Q: What does rVV10 give for CClN in Pmmn (at 1.5 GPa)?
A: The lowest optical phonon at the zone centre (negative if imaginary) is 91.36 cm⁻¹.

Task: estimate the r²SCAN+rVV10 result for W2SeS2Te in Cm (-1% uniaxial strain along [001]).
Answer: lowest optical phonon at the zone centre (negative if imaginary) 20.05 cm⁻¹

Task: estimate the PET-MAD-S 1.6+D3(BJ) (machine-learned potential) result for Cs2AgCuBr6 in I4/mmm (remark: without LO-TO splitting).
Answer: top optical phonon 247 cm-1

Q: What does r²SCAN+rVV10 with HSE06 band edges give for interstitial O in Bi2O2Se in C2/c (in the growth that favours it most)?
A: The formation energy with Fermi level at valence band top (charge +2) is -0.50 eV, the formation energy with Fermi level at valence band top (charge +1) is 0.37 eV, the formation energy with Fermi level at valence band top (charge 0) is 0.74 eV, the formation energy with Fermi level at valence band top (charge -1) is 2.29 eV and the formation energy with Fermi level at valence band top (charge -2) is 3.02 eV.

Task: estimate the Boltzmann equation in r²SCAN+rVV10 result for NaSbTeSe in R3m, rhombohedral (temperature: 300).
Answer: mean width of the phonons, as a share of their frequency, at 300 K by the Boltzmann equation in r2SCAN 13.05 %

Q: What does optPBE-vdW give for a Cr-for-Sn substitution (Cr_Sn) in pyrochlore La2Sn2O7 (on 1 of 8 sublattice sites) (remark: doubtful)?
A: The theoretical widest gap near the Fermi level is 0.968 eV.
In the lab, undoped La2Sn2O7 (pyrochlore, Fd-3m) shows a band gap of 4.3 eV.

Task: estimate the DFT (r2SCAN) result for WZrSiGe3 in C2, monoclinic.
Answer: energy of formation -0.17 eV/atom

Task: estimate the DFT (PBEsol) result for MgCdSTe in P3m1, trigonal.
Answer: theoretical band gap 0.57 eV

Task: estimate the DFT (r2SCAN) result for Zr2CrAl3 in P63/mmc, hexagonal.
Answer: plasma frequency 2.73 eV, rms Fermi velocity 3.31 ×10⁵ m/s, resistivity times mean free path 23.9 ×10⁻¹⁶ Ω m², lowest plasma frequency 2.36 eV, highest plasma frequency 3.35 eV and resistivity times mean free path along best axis 16.8 ×10⁻¹⁶ Ω m²

Q: What does DFT (r2SCAN) give for interstitial H in Sr3Ni2In3 in C2/m?
A: The binding energy of one added H atom is 0.45 eV, the volume that one added H atom takes up is 2.4 Å³ and the change of the cell's net moment with one H atom added is 0.00 μB.

Q: What does r²SCAN+rVV10 with HSE06 band edges give for Se on Sb's site in YSbSe3 in P21/m (in the growth that favours it most)?
A: The formation energy with Fermi level at valence band top (charge +1) is 1.37 eV, the formation energy with Fermi level at valence band top (charge 0) is 1.59 eV, the formation energy with Fermi level at valence band top (charge -1) is 2.02 eV, the formation energy with Fermi level at valence band top (charge -2) is 2.82 eV and the formation energy with Fermi level at valence band top (charge -3) is 3.10 eV.

Task: estimate the LAK result for cubic perovskite BaIrO3.
Answer: longitudinal speed of sound 5.27 km/s, transverse speed of sound 2.70 km/s and Debye temperature 376 K
Experimentally, BaIrO3 (3C) has a Debye temperature of 335 K (calorimetric, low-temperature specific heat).

Task: estimate the DFT (r2SCAN) result for glassy Mg-Cu-Au (21 at.% Cu and 9 at.% Au, balance Mg) (remark: a learned potential made the glass; this method failed its lab check).
Answer: total thermal conductivity at 300 K 11.2 W/(m K), electronic thermal conductivity at 300 K 10.7 W/(m K) and vibrational thermal conductivity at 300 K 0.48 W/(m K)

Q: What does DFT (r2SCAN) give for La2InSn5 in Pbam, orthorhombic?
A: The field gradient Vzz (In) is 7.89 ×10²¹ V/m², the field gradient's asymmetry (In) is 0.09, the quadrupole coupling size (In) is 147 MHz and the highest NQR line (In) is 24.5 MHz.

Task: estimate the DFT (r2SCAN) result for Nb4Pt5Sn5 in I-4, tetragonal.
Answer: mean electron mass 0.66 m_e

Task: estimate the DFT (r2SCAN) result for ScGaTeO6 in P-31c.
Answer: highest polar longitudinal frequency 761 cm-1